Sr5Pd2Ga in I4/mcm was studied in DFT-r2SCAN, where its interband contribution to ε2 at 0.5 eV equals 54, its interband contribution to ε2 at 0.75 eV equals 32, its interband contribution to ε2 at 1 eV equals 28, its interband contribution to ε2 at 1.25 eV equals 23, its interband contribution to ε2 at 1.5 eV equals 20 and its interband contribution to ε2 at 2 eV equals 13.
Gd3ZnO in Pm-3m was studied in DFT-r2SCAN, where its number of electrons in occupied 2p states per O atom equals 4.8 and its barycentre of the filled part of the O 2p band referenced to the Fermi energy equals -6.27 eV.
Ba4CaSe5 in R-3m (for T = 600 K) was studied in r2SCAN+rVV10, where its frequency at 50% cumulative lattice thermal conductivity equals 52 cm⁻¹ and its frequency at 90% cumulative lattice thermal conductivity equals 96 cm⁻¹.
Within r2SCAN+rVV10 with HSE06 band edges, F-43m CdS(110) on Pm-3m BaSnO3(110) is found to have a band offset VBM(CdS) − VBM(BaSnO3) of 1.30 eV and a band offset CBM(CdS) − CBM(BaSnO3) of 0.83 eV.
An ultrathin sheet of IrSF in P3m1 (4L) was studied in rVV10, where its energy of cleavage equals 0.65 J m-2.
Li3Mg2NpO6 in C2/m was studied in DFT-HSE06, where its calculated band gap Eg equals 3.17 eV.
Within r2SCAN+rVV10, C6HCl6N in Pbcm is found to have an average Bader volume per C atom of 8.6 Å3, an average Bader volume per H atom of 4.8 Å3, an average Bader volume per N atom of 15.3 Å3 and an average Bader volume per Cl atom of 28.3 Å3.
Within DFT-r2SCAN, Y2RhCuGa4 in Amm2 is found to have a G of 54.0 GPa, a Young modulus of 138 GPa, a Poisson's ratio (μ) of 0.28, a calculated density of 7.26 g cm⁻³, a B of 101 GPa and a universal anisotropic index of 0.70.
P-type conduction in Ba6ZrS8 in Fm-3m was studied in r2SCAN+SOC, where its (S²σ/τ)_max at room temperature equals 30 ×10¹⁰ W/(m K² s), its (S²σ/τ)_max at T = 600 K equals 42 ×10¹⁰ W/(m K² s) and its (S²σ/τ)_max at T = 900 K equals 45 ×10¹⁰ W/(m K² s).
Within r2SCAN+rVV10, LiGeCl3 in R3m is found to have a ΔE_hull of 32 meV/atom, a cohesive energy (E_coh) of 3.32 eV atom⁻¹ and a calculated density of 2.45 g cm⁻³.
SnGeSSe3 in P21/m (+4.5% (100) biaxial strain) was studied in DFT (LDA) (remark: doubtful: the gap is so narrow that the bands may be crossed or inverted), where its calculated band gap Eg equals 0.03 eV.
Within DFT-r2SCAN, a NbCoB2(001) slab in Pnma (B termination above Nb) is found to have a surface energy per unit area of 2.73 J m-2.
YCu4Al in Cmmm was studied in DFT-r2SCAN, where its DOS(EF) equals 0.46 per eV per atom.
P-type conduction in spinel Y2ZnS4 was studied in HSE06+SOC, where its Seebeck coefficient S at T = 600 K and doping concentration 1e+18 cm⁻³ equals 663 uV/K, its Seebeck coefficient S at T = 600 K and doping concentration 1e+19 cm⁻³ equals 465 uV/K, its Seebeck coefficient S at T = 600 K and doping concentration 1e+20 cm⁻³ equals 274 uV/K and its Seebeck coefficient S at T = 600 K and doping concentration 1e+21 cm⁻³ equals 116 uV/K.
Within DFT-r2SCAN, CaGa2Si2 in P-3m1 is found to have an interband contribution to ε2 at 0.5 eV of 6.8, an interband contribution to ε2 at 0.75 eV of 1.8, an interband contribution to ε2 at 1 eV of 2.0, an interband contribution to ε2 at 1.25 eV of 4.0, an interband contribution to ε2 at 1.5 eV of 16 and an interband contribution to ε2 at 2 eV of 19.
Within DFT-r2SCAN, HfFeIrAl in F-43m (for T = 600 K) is found to have a cubic anharmonic force as a percentage of the harmonic force at classical thermal displacements of 14, a percent of heat-carrying phonon scattering due to four-phonon processes of 8 and a percentage of κ_lat carried by phonon coherences of 1.
Within SevenNet-l3i5+D3(BJ) (machine-learned potential), YAlCO in R-3m is found to have a lowest optical-branch frequency at the BZ center (negative for an imaginary mode) of 100.5 cm⁻¹.
Within SevenNet-0 (machine-learned potential), Mg6SO3Se2 in P1 is found to have an average volume per atom of 18.1 A^3/atom.
ZnBeTe2 in P-4m2 was studied in r2SCAN+SOC, where its ΔSO equals 0.89 eV, its spin-splitting energy ΔE (VB) equals 0.00 meV, its conduction-electron spin splitting equals 0.00 meV and its spin-splitting coefficient αCB equals 0.19 eV Å.
Within DFT-r2SCAN, ScCuAuZn in F-43m is found to have an interband contribution to ε2 at 3 eV of 7.2 and an interband contribution to ε2 at 5 eV of 8.4.
NdSe2 in P21/c was studied in r2SCAN+rVV10, where its G equals 41.6 GPa, its Young modulus equals 105 GPa, its Poisson's ratio (μ) equals 0.26, its calculated density equals 6.76 g cm⁻³, its B equals 74.1 GPa and its universal anisotropic index equals 0.38.
Within r2SCAN+SOC, MnGa2S4 in I-4 is found to have a highest spin moment of any atom of 4.390 Bohr magnetons and a magnitude of the largest atomic orbital magnetic moment of 0.001 Bohr magnetons.
CsCl-type RhIn in Pm-3m (at 600 K) was studied in DFT-r2SCAN, where its cubic anharmonic force as a percentage of the harmonic force at classical thermal displacements equals 26, its percent of heat-carrying phonon scattering due to four-phonon processes equals 23 and its percentage of κ_lat carried by phonon coherences equals 3.
Ca3MgIn2 in Cmmm was studied in DFT-r2SCAN, where its formation enthalpy equals -0.43 eV atom⁻¹.